With r2SCAN meta-GGA, we obtain for Ba₁₂Sr₆Ca [R3̄, no. 148] a Ba 5d partial density of states at the Fermi level per eV per Ba atom of 1.02, a Sr 4d partial density of states at the Fermi level per eV per Sr atom of 0.68 and a Ca 3d partial density of states at the Fermi level per eV per Ca atom of 0.60.
Calculations on C₁₀HgMn₂O₁₀ [P1̄, no. 2] (at 1.5 GPa) with rev-vdW-DF2 yield a hole effective mass m_h* harmonically averaged over directions of 3.220 m0.
With r²SCAN + spin-orbit coupling, we obtain for holes in the valence band of ZnIn₂SeS₃ [P1, no. 1] a peak thermoelectric power factor per relaxation time at room temperature for a thermopower magnitude of 100 μV/K or more of 8.5 ×10¹⁰ W/(m K² s).
Calculations on Ni₃Zn₂Al [P4/mmm, no. 123] with r2SCAN meta-GGA yield a stiffness matrix element C11 of 215 GPa, a stiffness matrix element C12 of 134 GPa, a stiffness matrix element C13 of 167 GPa, a stiffness matrix element C33 of 174 GPa, a stiffness matrix element C44 of 128 GPa and a stiffness matrix element C66 of 103 GPa.
With r²SCAN + spin-orbit coupling, we obtain for electrons in Sn2Sb2Te5 [P-3m1] (remark: The undoped crystal's own electrons and holes change the coefficient by 10 μV/K or more up to 10¹⁸ per cm³ at 300 K, up to 10¹⁹ at 600 K and up to 10²⁰ at 900 K, and the second set's often at heavier doping and lower temperature too. Those values, of which some even have their sign reversed, hang on the gap, and on giving electrons and holes the same relaxation time. r2SCAN usually makes a gap too narrow. HSE06 gives these bands a gap of 0.15 eV) a Seebeck coefficient at 600 K and a carrier concentration of 1e+18 cm⁻³ of 148 uV/K and a Seebeck coefficient at 600 K and a carrier concentration of 1e+20 cm⁻³ of -123 uV/K.
Calculations on Au₂MoO₄ [I4₁/amd, no. 141] with HSE06 hybrid DFT yield a cell volume per atom of 23.3 A^3/atom.
Calculations on the Ag/Ir metal–metal heterointerface with r2SCAN meta-GGA yield an interfacial energy of 1.07 J/m² and an ideal work of adhesion of 2.36 J/m².
With HSE06 hybrid DFT, we obtain for Ge(C) in Ti₃CN₂ [P2₁/m, no. 11] (1 in 4) an electronic density of states near the Fermi level (within about 0.4 eV) of 0.298 states/eV per atom.
Calculations on BaCoRhAs₂ [I4̄m2, no. 119] with OFR2 yield an electronic density of states near the Fermi level (within about 0.4 eV) of 0.778 states/eV per atom.
Calculations on CaO₂ (001) (I4/mmm) grown on GeTe (100) (Fm3̄m) with r²SCAN+rVV10 yield an interface separation energy of 0.65 J/m², a minimum interfacial distance of 1.72 Å and a potential step due to the interface dipole of 0.16 eV.
With r2SCAN meta-GGA, we obtain for ZnGaPS [R3m, no. 160] a cell volume per atom of 20.0 A^3/atom.
With r2SCAN meta-GGA, we obtain for LaCo₄Ru [P6̄m2, no. 187] a ΔE_f of 0.06 eV/atom.